According to r²SCAN, double perovskite Ca2O6SbSc has a conventional cell volume (Z = 2) of 243.4 Å³ and a volume per atom of 12.17 Å³.

At the HSE level, CdPbS2 (R3m, No. 160) shows a conventional cell volume (hexagonal axes) of 719.3 Å³ and a number of atoms in the cell of 24.